Computed values

Q: What does r2SCAN with HSE06 band edges give for the O(As) defect in CuAl3As2Se2 in P-4m2?
A: The trap level E_t − E_v (0/+) is 1.02 eV, the trap depth E_c − E_t (0/+) is 1.01 eV, the trap level E_t − E_v (-/0) is 1.05 eV and the trap depth E_c − E_t (-/0) is 0.98 eV.

Q: What does r²SCAN give for Sr2Ni2Cu15 in R-3m?
A: The ω_p is 4.34 eV, the √⟨v_F²⟩ is 5.00 ×10⁵ m/s, the ρ_0λ product is 13.9 ×10⁻¹⁶ Ω m², the smallest intraband plasma frequency is 3.99 eV, the ω_p,max is 4.95 eV and the ρ × λ (best axis) is 11.3 ×10⁻¹⁶ Ω m².

Task: estimate the r2SCAN shifted to the HSE06 gap result for K3Hg(NO2)4(NO3) in Pnma.
Answer: threshold energy for direct absorption of 1 per micrometer 4.24 eV, calculated absorption edge offset above E_g 0.01 eV, threshold energy for direct absorption of 10 per micrometer 4.47 eV, 589 nm absorption coefficient due to k-conserving transitions 0.00 per μm and ideal solar cell efficiency η (thickness L = 0.5 μm, direct absorption) 0.0 %

Task: estimate the r2SCAN-L result for MgNi2Si2 in Cmcm.
Answer: density of states within about 0.4 eV of the Fermi energy 0.346 states/eV per atom

Q: What does r²SCAN give for BaZnGe in P-6m2?
A: The position of the reflectivity dip is 530 nm and the reflectance at the dip is 31 %.

Q: What does r2SCAN+rVV10 give for P4/mmm K2PtCl4(100) on P-3m1 La2O3(0001)?
A: The separation work is 0.254 J/m2, the shortest nearest-neighbor distance across the interface is 2.84 Å and the interface dipole potential step ΔV is -1.23 eV.

Task: estimate the HSE06 result for the (102) surface of Cu2InAlS4 in I-42m (ending in S over Cu2InAlS2, from the bulk band edges).
Answer: surface EA 4.28 eV

Q: What does r²SCAN give for Ca122 in I4/mmm?
A: The mean atomic volume is 18.6 Å³ per atom.